Crystal	Symmetry	Theory	Result
tetragonal SnTiSr₂O₆	P4/mbm, #127	rigid-ion Morse (force field)	conventional cell volume 254.5 Å³; number of formula units Z 2
rhombohedral Sn₃S₅Se	R3, #146	PET-OMat-S+D3(BJ) (machine-learned potential)	conventional cell volume (hexagonal axes, Z = 3) 625.8 Å³; volume per atom 23.18 Å³
orthorhombic Pd₃CuO₄	Fmmm, #69	r2SCAN+U	conventional cell volume 386.2 Å³; number of formula units Z 4
rhombohedral MoSTe	R3m, #160	PBE+D3(BJ)	conventional cell volume (hexagonal axes) 183.2 Å³; number of atoms in the cell 9
cubic MgAgY₂	Fm3̄m, #225	DFT (PBEsol)	conventional cell volume 393.4 Å³; number of atoms in the cell 16
cubic Rh₃Ti	Pm3̄m, #221	DFT (PBEsol)	conventional cell volume (Z = 1) 54.81 Å³
trigonal DyBaO₆I	P312, #149	SevenNet-0 (machine-learned potential)	conventional cell volume (Z = 1) 156.0 Å³
rhombohedral Y₃O₂	R3̄m, #166	DFT (LDA)	conventional cell volume (hexagonal axes, 15 atoms) 251.7 Å³; volume per atom 16.78 Å³
orthorhombic FeOF	Pnma, #62	r2SCAN+U	conventional cell volume (Z = 4) 144.4 Å³
tetragonal BiLa	P4/mmm, #123	DFT (PBEsol)	conventional cell volume 61.79 Å³; number of formula units Z 1
monoclinic Sn₃WS₄Se₄	Pm, #6	rev-vdW-DF2	conventional cell volume (Z = 1) 291.5 Å³
cubic GaLiAu	F4̄3m, #216	DFT (LDA)	conventional cell volume 211.3 Å³; number of formula units Z 4